First-principles data

AsBaPRu2 (space group I4mm) was studied in r2SCAN, where its nearest neighbours (Ru–P) equals 2.31 Å, its nearest neighbours (Ru–As) equals 2.42 Å and its nearest neighbours (Ba–As) equals 3.45 Å.
Within r2SCAN, intermetallic Fe13Pt3 (space group Amm2) is found to have a nearest neighbours (Fe–Fe) of 2.43 Å and a nearest neighbours (Fe–Pt) of 2.50 Å.
the strontium gallium oxide SrGa4O7 (space group C2/c) was studied in r2SCAN, where its nearest neighbours (Ga–O) equals 1.80 Å and its nearest neighbours (Sr–O) equals 2.49 Å.
the potassium sodium aluminum oxide KNa2AlO3 (space group Pnma) was studied in r2SCAN, where its nearest neighbours (Al–O) equals 1.75 Å, its nearest neighbours (Na–O) equals 2.31 Å and its nearest neighbours (K–O) equals 2.70 Å.
C13H13IO4S (space group P-1) was studied in r2SCAN+rVV10, where its nearest neighbours (C–H) equals 1.08 Å, its nearest neighbours (C–O) equals 1.21 Å, its nearest neighbours (C–C) equals 1.36 Å, its nearest neighbours (O–S) equals 1.51 Å and its nearest neighbours (C–I) equals 2.10 Å.
the calcium iridium phosphide CaIrP (space group I41md) was studied in r2SCAN, where its nearest neighbours (Ir–P) equals 2.28 Å and its nearest neighbours (Ca–Ir) equals 3.00 Å.
Within r2SCAN+rVV10, C8H16Cl2N2OPtS (space group P-1) is found to have a nearest neighbours (H–C) of 1.09 Å, a nearest neighbours (N–C) of 1.16 Å, a nearest neighbours (O–S) of 1.47 Å, a nearest neighbours (N–Pt) of 1.96 Å and a nearest neighbours (Pt–Cl) of 2.29 Å.
Within r2SCAN, the nickel gold selenide Ni5AuSe8 (space group F-43m) is found to have a nearest neighbours (Ni–Se) of 2.35 Å and a nearest neighbours (Au–Se) of 2.48 Å.
LiAc2TcO6 (space group P21/c) was studied in r2SCAN, where its nearest neighbours (Tc–O) equals 1.93 Å, its nearest neighbours (Li–O) equals 2.07 Å and its nearest neighbours (Ac–O) equals 2.54 Å.
Within r2SCAN, PSTi2 (space group R3m) is found to have a nearest neighbours (Ti–P) of 2.42 Å and a nearest neighbours (Ti–S) of 2.54 Å.
ClO3Ra2Sc (space group P4/nmm) was studied in r2SCAN, where its nearest neighbours (Sc–O) equals 1.96 Å, its nearest neighbours (Ra–O) equals 2.79 Å and its nearest neighbours (Ra–Cl) equals 3.22 Å.
Within r2SCAN, the barium lanthanum ruthenium oxide Ba4LaRu3O12 (space group Cm) is found to have a nearest neighbours (Ru–O) of 1.90 Å, a nearest neighbours (La–O) of 2.33 Å and a nearest neighbours (Ba–O) of 2.66 Å.
BeMnGa4Se8 (space group P-4) was studied in r2SCAN, where its nearest neighbours (Be–Se) equals 2.30 Å, its nearest neighbours (Ga–Se) equals 2.42 Å and its nearest neighbours (Mn–Se) equals 2.50 Å.
the magnesium scandium telluride MgSc6Te8 (space group Fm-3m) was studied in r2SCAN+rVV10, where its nearest neighbours (Sc–Te) equals 2.92 Å and its nearest neighbours (Mg–Te) equals 2.95 Å.
Within r2SCAN, WNiRh2 (space group I4/mmm) is found to have a nearest neighbours (Ni–Rh) of 2.65 Å and a nearest neighbours (W–Rh) of 2.65 Å.
Zn (space group P63/mmc) was studied in r2SCAN, where its nearest neighbours (Zn–Zn) equals 2.59 Å.
Within r2SCAN+rVV10, intermetallic Sr8PdBi5 (space group I-4) is found to have a nearest neighbours (Sr–Pd) of 3.22 Å and a nearest neighbours (Sr–Bi) of 3.33 Å.
Within r2SCAN, intermetallic Ta2Pd4Pt (space group C2/m) is found to have a nearest neighbours (Ta–Pt) of 2.71 Å, a nearest neighbours (Pd–Pd) of 2.72 Å and a nearest neighbours (Ta–Pd) of 2.73 Å.
intermetallic ZrFe4Ga (space group F-43m) was studied in r2SCAN, where its nearest neighbours (Fe–Fe) equals 2.44 Å, its nearest neighbours (Fe–Ga) equals 2.86 Å and its nearest neighbours (Zr–Fe) equals 2.86 Å.
Within r2SCAN, intermetallic PdCuZnIn (space group F-43m) is found to have a nearest neighbours (Cu–Zn) of 2.70 Å, a nearest neighbours (Pd–In) of 2.70 Å and a nearest neighbours (Pd–Zn) of 2.70 Å.
the francium cerium silver iodide Fr2CeAgI6 (space group Fm-3m) was studied in r2SCAN+U, where its nearest neighbours (Ag–I) equals 3.03 Å, its nearest neighbours (Ce–I) equals 3.13 Å and its nearest neighbours (Fr–I) equals 4.35 Å.
the cerium americium nitride CeAm4N5 (space group R-3m) was studied in r2SCAN, where its nearest neighbours (Ce–N) equals 2.46 Å and its nearest neighbours (Am–N) equals 2.47 Å.
C30H37NO6 (space group P1) was studied in r2SCAN+rVV10, where its nearest neighbours (H–O) equals 0.98 Å, its nearest neighbours (C–H) equals 1.08 Å, its nearest neighbours (C–O) equals 1.21 Å, its nearest neighbours (C–C) equals 1.35 Å and its nearest neighbours (C–N) equals 1.47 Å.
intermetallic Cu3Al2 (space group R-3m) was studied in r2SCAN, where its nearest neighbours (Cu–Cu) equals 2.51 Å and its nearest neighbours (Cu–Al) equals 2.52 Å.
Ni2RhInB (space group P4/mmm) was studied in r2SCAN, where its nearest neighbours (Ni–B) equals 1.96 Å, its nearest neighbours (Rh–B) equals 2.03 Å and its nearest neighbours (Rh–In) equals 2.77 Å.
Ag2Al2GeO6 (space group C2/m) was studied in r2SCAN, where its nearest neighbours (Ge–O) equals 1.86 Å, its nearest neighbours (Al–O) equals 1.89 Å and its nearest neighbours (Ag–O) equals 2.11 Å.
intermetallic Ta2NbMo2 (space group C2/m) was studied in r2SCAN, where its nearest neighbours (Nb–Mo) equals 2.73 Å and its nearest neighbours (Ta–Mo) equals 2.75 Å.
Ca2Pd5InGe2 (space group P4/mbm) was studied in r2SCAN, where its nearest neighbours (Pd–Ge) equals 2.53 Å, its nearest neighbours (Pd–In) equals 2.84 Å and its nearest neighbours (Ca–Ge) equals 2.88 Å.
Within r2SCAN, intermetallic Hf5Mn4In (space group P4/mmm) is found to have a nearest neighbours (Hf–Mn) of 2.68 Å and a nearest neighbours (Hf–In) of 3.09 Å.
Within r2SCAN+U, 6H-CsF3Ni (space group P63/mmc) is found to have a nearest neighbours (Ni–F) of 2.03 Å and a nearest neighbours (Cs–F) of 3.02 Å.
Within r2SCAN+rVV10, BaBrO4Tc (space group C2/m) is found to have a nearest neighbours (Tc–O) of 1.70 Å, a nearest neighbours (Ba–O) of 2.70 Å and a nearest neighbours (Ba–Br) of 3.16 Å.
Within r2SCAN, the calcium yttrium rhodium arsenide CaYRh2As2 (space group P-3m1) is found to have a nearest neighbours (Rh–As) of 2.40 Å, a nearest neighbours (Y–Rh) of 3.09 Å and a nearest neighbours (Ca–As) of 3.18 Å.